LaLiGe in P63mc by PET-OMAD-S (machine-learned potential) → volume 22.4 Å³ per atom